First-principles data

Pt₂MgScCa (space group I4̄m2, tetragonal) was studied in r2SCAN meta-GGA, where its reflectivity (450 nm) equals 40 %, its reflectivity (550 nm) equals 44 %, its reflectivity (633 nm) equals 44 % and its reflectivity (650 nm) equals 46 %. Within r2SCAN+rVV10, Y₃Te₂S (space group P3̄m1, trigonal) is found to have a reflectivity (450 nm) of 18 %, a reflectivity (550 nm) of 29 %, a reflectivity (633 nm) of 47 % and a reflectivity (650 nm) of 50 %. Within r2SCAN meta-GGA, GaInCu (space group P4₂/mmc, tetragonal) is found to have a reflectivity (450 nm) of 79 %, a reflectivity (550 nm) of 76 %, a reflectivity (633 nm) of 73 % and a reflectivity (650 nm) of 71 %. Ir₆CrW (space group P4/mmm, tetragonal) was studied in r2SCAN meta-GGA, where its reflectivity (450 nm) equals 64 %, its reflectivity (550 nm) equals 63 %, its reflectivity (633 nm) equals 61 % and its reflectivity (650 nm) equals 61 %.